r²SCAN gives CaLa3In2 (space group Pmma) an electronic DOS at the Fermi energy of 0.36 per eV per atom.
SevenNet-0+D3(BJ) (machine-learned potential) gives Sr2CaNAs (space group Imma) a mean atomic volume of 24 Å³/atom.
GGA-PBEsol gives BaC2N2Se2 (space group C2/c) a calculated energy gap of 3.4 eV.
r²SCAN+rVV10 gives the YRh2 (111)/indium monoselenide (0001) [P-6m2] interface (remark: this method failed a lab check: work of separation) a work per unit area to separate the interface into two free surfaces of 1.77 J/m².
r²SCAN gives a Sc–Ta defect pair (Sc_Hf–Ta_Hf) in baddeleyite-type HfO2 an energy of the lowest-lying structure found with net charge 0 and pair distance 4.54 Å, referenced to the closest pair of 0.12 eV.
r²SCAN predicts that SrAlOsO5 (space group C2/c) has a ΔE_f of -2.4 eV per atom.
r²SCAN+rVV10 gives La4SnSb2 (space group I-42d) a worst-axis ρ_0λ of 31.2 ×10⁻¹⁶ Ω m².
GFN1-xTB (tight binding) predicts that Ge7C (space group Pm) has a frequency of the lowest Γ-point optical mode (negative values denote imaginary frequencies) of -99.62 cm-1.
r²SCAN gives LuMnRh2 (space group Fm-3m) a saturation magnetic polarisation J_s of 0.83 T and a spin polarization at the Fermi level of 28 %.
r²SCAN+U predicts that CrTiO4 (space group P21/c) has an electronic DOS at the Fermi energy of 0.058 per eV per atom.
HSE06 + SOC gives holes in ordered Sr0.75Ca0.25Se (space group Cmmm) a maximum power factor divided by relaxation time at 300 K of 6.1 ×10¹⁰ W/(m K² s), a maximum power factor divided by relaxation time at 600 K of 16 ×10¹⁰ W/(m K² s) and a maximum power factor divided by relaxation time at 900 K of 30 ×10¹⁰ W/(m K² s).
r²SCAN gives perovskite PrRhO3 (temp. 600 K) a frequency at 50% cumulative lattice thermal conductivity for 100 nm grains of 82 cm-1 and a frequency at 90% cumulative lattice thermal conductivity for 100 nm grains of 236 cm-1.
r²SCAN gives Mn3V3Se8 (space group R-3m) a Mn–Se nearest-neighbor distance of 2.47 Å and a V–Se nearest-neighbor distance of 2.57 Å.
r²SCAN+U predicts that BiCrSnO6 (space group P42nm) has a magnetic moment per atom of 0.0 μ_B/atom.
optB88-vdW gives Ba2ZrSnO6 (space group Fm-3m) (at 2 GPa) a mean atomic volume of 14 Å³/atom.
r²SCAN+rVV10 shifted to the HSE06 gap gives KHg2SeBr8 (space group P-1) a n(589 nm) at 51° from the a axis of 2.54, a refractive index n at 34° from [010] (λ = 589 nm) of 2.61 and a refractive index n for 589 nm light polarised at 33° to the c axis of 2.67.
r²SCAN+rVV10 predicts that Li2Pb3Se4 (space group C2/m) has an energy above the convex hull of 51 meV atom⁻¹, an atomisation energy per atom of 3.46 eV per atom, a crystal density of 7.02 g/cc and a formation energy per atom including spin-orbit coupling of -0.797 eV per atom.
HSE06+BSE predicts that cubic CaSiO3 perovskite (space group Pm-3m) (at 6 GPa) has a RI at 589 nm (incl. excitons) of 1.942. In the lab, CaSiO3 (β, wollastonite, P-1) at ambient pressure shows a refractive index of 1.61.
r²SCAN gives Al7As4Sb3 (space group R3m) (on the lattice of Al7P4Sb3) (remark: without LO-TO splitting) a maximum zone-center phonon frequency (no LO-TO splitting) of 404 cm-1.
r²SCAN predicts that Ir on ZnSe(001) has an interface energy E_int of 1.86 J/m².
HSE06 with spin-orbit coupling predicts that (NH4)2BiTeF3 (space group P3m1) has a linear spin-splitting coefficient at the conduction band minimum (HSE06) of 0.23 eV Å, an overall single-axis fraction of the CBM spin texture (HSE06) of 50 %, a difference between the minimum direct gap and the fundamental gap (HSE06+SOC) of 0.00 eV, a valence-band-edge valley splitting calculated with HSE06 of 0.000 meV, a Rashba-like share of the spin pattern at the bottom of the conduction band (HSE06 hybrid functional) of 100 % and a Rashba character of the spin texture around the valence band maximum in HSE06 of 0.00 %.
r²SCAN predicts that amorphous nickel-gold-boron (61 at.% Ni, 22 at.% Au and 17 at.% B) (remark: a learned potential made the glass; the alloy has partly unmixed) has a phonon heat capacity C_v(100 K) in the harmonic approximation of 0.167 kJ/(kg K), a phonon heat capacity C_v(150 K) in the harmonic approximation of 0.216 kJ/(kg K), a phonon heat capacity C_v(200 K) in the harmonic approximation of 0.244 kJ/(kg K), a phonon heat capacity C_v(250 K) in the harmonic approximation of 0.262 kJ/(kg K), a phonon heat capacity C_v(300 K) in the harmonic approximation of 0.273 kJ/(kg K) and a phonon heat capacity C_v(400 K) in the harmonic approximation of 0.287 kJ/(kg K).
r²SCAN + SOC gives NiAu3 (space group I4/mmm) an orbital moment μ_L of Ni for spins parallel to the c axis of 0.064 μB.
WC gives CaCu2SiAs (space group I4mm) a DOS within ~0.2 eV of E_F of 0.214 states/eV per atom.